Simulation summary

revPBE run on ZB indium phosphide finished: highest phonon at Γ with LO-TO splitting = 315 cm⁻¹, LO phonon at Γ = 315 cm⁻¹ [experiment: zone-centre LO phonon 43 meV (zincblende)]
OFR2 run on Nb₂CAs MAX phase (remark: the same as without the splitting, since it is a metal in OFR2) finished: highest phonon at Γ with LO-TO splitting = 605 cm⁻¹
r²SCAN run on cubic potassium tantalate finished: highest phonon at Γ with LO-TO splitting = 798 cm⁻¹
AM05 run on Be [P63/mmc] (remark: the same as without the splitting, since it has no polar mode) finished: highest phonon at Γ with LO-TO splitting = 711 cm⁻¹